Calculated properties

| compound | symmetry | theory | result |
|---|---|---|---|
| IrRu3 | P63/mmc, no. 194 | r2SCAN+rVV10 | unit cell volume (Z = 2) 108.4 Å³ |
| Li3YB2N4 | P-3m1 | DFT-r2SCAN | unit cell volume (Z = 1) 111.2 Å³; volume per atom 11.12 Å³ |
| NbTiGe | I4/mmm, no. 139 | HSE12s | unit cell volume (Z = 4) 194.2 Å³ |
| CsRbPdH2 | Cmcm, no. 63 | MACE-MPA-0 (machine-learned potential) | unit cell volume 517.9 Å³; number of formula units Z 4 |
| BaGa2O4 | Fd-3m | DFT-PBEsol | unit cell volume 749.8 Å³; number of formula units Z 8 |
| MgIn4GaO8 | R3m, no. 160 | DFT-HSE06 | unit cell volume (hexagonal axes, Z = 3) 540.1 Å³ |
| antifluorite Rb2O | - | HSE06+D3 | unit cell volume (Z = 4) 287.9 Å³ |
| Li4SiTe2S2 | Pnma, no. 62 | DFT-r2SCAN | unit cell volume 812.2 Å³; number of formula units Z 4 |
| Heusler Mn2VAl | Fm-3m, no. 225 | DFT-PBEsol | unit cell volume 189.4 Å³; number of atoms in the cell 16 |
| ordered Mg0.5Zn0.5ThN2 | Pmm2, no. 25 | MACE-MPA-0 (machine-learned potential) | unit cell volume (8 atoms) 126.7 Å³ |
| GaAl5P4As2 | Cm, no. 8 | DFT-PBEsol | unit cell volume (24 atoms) 508.0 Å³ |
| CsMnUTe3 | Cmcm, no. 63 | r2SCAN+rVV10 | unit cell volume 887.8 Å³; number of atoms in the cell 24 |
| Pb2HfRuO6 | Fm-3m, no. 225 | DFT-PBE | unit cell volume (40 atoms) 534.6 Å³; volume per atom 13.36 Å³ |
| ordered Ba0.5Sr0.5TiO3 | Fm-3m, no. 225 | DFT-PBEsol | unit cell volume 487.7 Å³; number of atoms in the cell 40 |
| BaSnZr2O6 | I-42m, no. 121 | DFT-PBE | unit cell volume 292.6 Å³; number of atoms in the cell 20 |
| B2 CaCd | - | MACE-MPA-0 (machine-learned potential) | unit cell volume 57.24 Å³; number of formula units Z 1 |
| Pb2SeTe | R3m, no. 160 | DFT-PBEsol | unit cell volume (hexagonal axes) 477.7 Å³; number of formula units Z 3 |
| V2Ir3Cd | P4/mmm | PET-OMAD-S (machine-learned potential) | unit cell volume 86.36 Å³; number of formula units Z 1; volume per atom 14.39 Å³ |
| CaLaCo4 | R3m, no. 160 | DFT-r2SCAN | unit cell volume (hexagonal axes) 297.0 Å³; number of formula units Z 3; volume per atom 16.50 Å³ |
| Cd2SnS3 | C2/c, no. 15 | MACE-MPA-0 (machine-learned potential) | unit cell volume (24 atoms) 534.8 Å³ |
| HfGeSb6Te12 | P3m1 | r2SCAN+rVV10 | unit cell volume 661.6 Å³; number of atoms in the cell 20 |
| Nb4Mo2Si3Ge | Cm | PET-OMat-S (machine-learned potential) | unit cell volume 631.9 Å³; number of formula units Z 4 |
| h-ScN | P63/mmc, no. 194 | DFT-PBE | unit cell volume (Z = 2) 54.34 Å³ |
| Mn5ZnO8 | F-43m, no. 216 | PBE+U | unit cell volume (56 atoms) 647.4 Å³ |